Simulation summary

Task: estimate the r²SCAN result for V₂W₄Al₃C₃ in C2/c, #15.
Answer: states at the Fermi level 0.65 per eV per atom

Q: What does r²SCAN give for LaSc₄Zn₅ in P4/mmm, #123?
A: The states at the Fermi level is 0.82 per eV per atom.

Task: estimate the r²SCAN result for Sc₆SiAs₂Se₃ in C2/m, #12.
Answer: states at the Fermi level 0.32 per eV per atom

Q: What does r²SCAN give for MgAu₁₂In₃ in P4/mmm, #123?
A: The states at the Fermi level is 0.32 per eV per atom.

Q: What does r²SCAN give for HfNi2Ga5 in I4/mmm?
A: The states at the Fermi level is 0.30 per eV per atom.

Q: What does r²SCAN give for Pt₄AgZn₈ in Pmm2, #25?
A: The states at the Fermi level is 0.24 per eV per atom.

Task: estimate the r²SCAN result for NbMo in Cmmm.
Answer: states at the Fermi level 0.59 per eV per atom

Task: estimate the r²SCAN result for Sr₂MnNi₃As₄ in P4̄m2, #115.
Answer: states at the Fermi level 0.34 per eV per atom